Calculated properties

## ZrO2 (space group Pca21), Zr vacancy
r2SCAN with HSE06 band edges results
remark: further charges may be stable
PL FWHM (300 K, electron capture, initial charge -1): 0.84 eV

## antiperovskite K$_3$OI, V$_\text{K}$ center
r2SCAN+rVV10 with HSE06 band edges results
remark: further charges may be stable
PL FWHM (300 K, electron capture, initial charge 0): 0.42 eV

## MgMoN$_2$ (space group P6$_3$/mmc), N$_\text{Mo}$ center
r2SCAN with HSE06 band edges results
emission FWHM at room temperature for hole capture in charge state -2: 0.26 eV

## chernovite (yttrium orthoarsenate), Y$_\text{As}$ center
r2SCAN with HSE06 band edges results
PL FWHM (300 K, electron capture, initial charge -1): 0.64 eV

## MgSO$_4$ (anhydrous magnesium sulfate) (space group Cmcm), Al$_\text{Mg}$ center
r2SCAN with HSE06 band edges results
remark: further charges may be stable
emission FWHM at room temperature for hole capture in charge state 0: 1.18 eV

## Rb2AgAs3Se6 (space group P21/c), Sr on Ag's site
r2SCAN+rVV10 with HSE06 band edges results
remark: further charges may be stable
emission FWHM at room temperature for hole capture in charge state -1: 0.44 eV

## stannite Ag$_2$CdGeSe$_4$, Sb$_\text{Ge}$ center
r2SCAN+rVV10 with HSE06 band edges results
emission FWHM at room temperature for hole capture in charge state 0: 0.29 eV

## CuAu-ordered Ga$_{0.5}$Al$_{0.5}$As, As$_\text{Ga}$ center
r2SCAN with HSE06 band edges results
PL FWHM (300 K, electron capture, initial charge +1): 0.23 eV

## Ba$_2$Al$_2$O$_5$ (space group Imma), Ti$_\text{Al}$ center, 4a position with (x, y, z) = (0, 0, 0)
r2SCAN with HSE06 band edges results
remark: The perfect crystal gains by a distortion that a defect or a carrier set off in another calculation, so it is probably unstable at 0 K, and these numbers are for the undistorted form; Its formation energy is below zero at every Fermi level, so either the crystal takes up this defect in bulk, or a competing phase that would limit it isn't listed
emission FWHM at room temperature for hole capture in charge state 0: 0.70 eV

## Cs2Ni3S4 (space group P63/mmc), N on S's site, site 4e at 0 0 0.15
r2SCAN+rVV10 with HSE06 band edges results
emission FWHM at room temperature for hole capture in charge state -1: 0.28 eV

## La$_2$Cu$_2$O$_2$TeS (space group P4mm), V$_\text{S}$ center
r2SCAN with HSE06 band edges results
remark: further charges may be stable
emission FWHM at room temperature for hole capture in charge state -2: 0.34 eV

## PdTiO$_4$ (space group I4$_1$md), V$_\text{O}$ center, Wyckoff site 8b, x = 0, y = 0.3, z = 0.5
r2SCAN with HSE06 band edges results
remark: further charges may be stable
emission FWHM at room temperature for hole capture in charge state 0: 0.40 eV

## HgCd$_2$S$_3$ (space group Cc), S$_\text{i}$ center
r2SCAN+rVV10 with HSE06 band edges results
PL FWHM (300 K, electron capture, initial charge +1): 0.39 eV

## BeAs$_2$ (space group C2/c), S$_\text{As}$ center, at (0.17, 0.06, 0.93), Wyckoff 8f
r2SCAN with HSE06 band edges results
PL FWHM (300 K, electron capture, initial charge +1): 0.22 eV

## Li$_2$PtH$_6$ (lithium hexahydridoplatinate(IV)) (space group Fm$\bar{3}$m), V$_\text{H}$ center
r2SCAN with HSE06 band edges results
emission FWHM at room temperature for hole capture in charge state 0: 0.80 eV

## In3GaO6 (space group Ia-3), interstitial O
r2SCAN with HSE06 band edges results
PL FWHM (300 K, electron capture, initial charge +1): 0.58 eV

## ZnGaAlO$_4$ (space group Imma), N$_\text{O}$ center, 8i Wyckoff site with reduced coordinates (0.23, 0.25, 0.02)
r2SCAN with HSE06 band edges results
PL FWHM (300 K, electron capture, initial charge 0): 0.68 eV

## CaZr$_2$TeO$_8$ (space group Cmmm), Zr$_\text{Te}$ center
r2SCAN with HSE06 band edges results
remark: further charges may be stable
PL FWHM (300 K, electron capture, initial charge -1): 0.72 eV

## Zr$_3$GeO$_8$ (space group I$\bar{4}$2m), Nb$_\text{Zr}$ center, 2a position with (x, y, z) = (0, 0, 0)
r2SCAN with HSE06 band edges results
emission FWHM at room temperature for hole capture in charge state 0: 0.59 eV

## Cu₂MgSiTe₄ (space group I4̄2m), phosphorus substituting for silicon
r2SCAN+rVV10 with HSE06 band edges results
PL FWHM (300 K, electron capture, initial charge +1): 0.20 eV

## cubic yttrium sesquioxide, As$_\text{O}$ center
r2SCAN with HSE06 band edges results
remark: further charges may be stable
emission FWHM at room temperature for hole capture in charge state -1: 0.61 eV

## CsAsSe$_2$ (space group Pbca), P$_\text{Se}$ center, Wyckoff position 8c at (0.02, 0.63, 0.72)
r2SCAN+rVV10 with HSE06 band edges results
remark: further charges may be stable
PL FWHM (300 K, electron capture, initial charge 0): 0.37 eV

## Na$_5$Nd$_4$Si$_4$O$_{16}$F (space group I$\bar{4}$), Zr$_\text{Nd}$ center
r2SCAN with HSE06 band edges results
remark: further charges may be stable
emission FWHM at room temperature for hole capture in charge state 0: 0.74 eV

## Na$_3$SbO$_3$ (space group I$\bar{4}$3m), Sb$_\text{Na}$ center
r2SCAN with HSE06 band edges results
emission FWHM at room temperature for hole capture in charge state 0: 0.58 eV

## ordered Hf$_{0.875}$Zr$_{0.125}$O$_2$ (space group P$\bar{1}$), N$_\text{O}$ center, 2i Wyckoff site with reduced coordinates (0.39, 0.85, 0.98)
r2SCAN with HSE06 band edges results
remark: further charges may be stable
PL FWHM (300 K, electron capture, initial charge 0): 0.70 eV

## Rb$_2$SrThS$_4$ (space group P2/m), Ho$_\text{Th}$ center
r2SCAN+rVV10 with HSE06 band edges results
PL FWHM (300 K, electron capture, initial charge 0): 0.44 eV

## PrOBr (space group P4/nmm), interstitial O
r2SCAN+rVV10 with HSE06 band edges results
remark: further charges may be stable
emission FWHM at room temperature for hole capture in charge state -1: 0.73 eV

## magnesite (MgCO3) (space group R-3c), N on O's site
r2SCAN with HSE06 band edges results
remark: further charges may be stable
PL FWHM (300 K, electron capture, initial charge 0): 0.94 eV

## AgMgVO4 (space group Pnma), Li on Mg's site
r2SCAN with HSE06 band edges results
remark: further charges may be stable
PL FWHM (300 K, electron capture, initial charge 0): 0.54 eV

## MgGeN$_2$ (magnesium germanium nitride) (space group Cm), Al$_\text{Ge}$ center, 2a position with (x, y, z) = (0.75, 0, 0.27)
r2SCAN with HSE06 band edges results
remark: further charges may be stable
PL FWHM (300 K, electron capture, initial charge 0): 0.48 eV

## sulvanite-type copper tantalum telluride, V$_\text{Te}$ center
r2SCAN+rVV10 with HSE06 band edges results
PL FWHM (300 K, electron capture, initial charge +1): 0.36 eV

## SrTaF$_7$ (space group P2$_1$/m), Er$_\text{Sr}$ center
r2SCAN with HSE06 band edges results
remark: further charges may be stable
emission FWHM at room temperature for hole capture in charge state 0: 0.75 eV